tetragonal Ge1 Mo1 Sc1 [P4/nmm] by r2SCAN meta-GGA -> energy above hull 52 meV/atom, cohesive energy 5.07 eV/atom, states at Fermi level 0.73 per eV per atom, unenhanced Sommerfeld coefficient 5.19 mJ/(mol K²), density 6.69 g/cm³
Sr3Pd4Sn2As2 [P-3m1] by r2SCAN meta-GGA -> energy above hull 95 meV/atom, cohesive energy 3.93 eV/atom, states at Fermi level 0.26 per eV per atom, unenhanced Sommerfeld coefficient 6.8 mJ/(mol K²), density 6.65 g/cm³, formation energy with spin-orbit coupling -0.831 eV/atom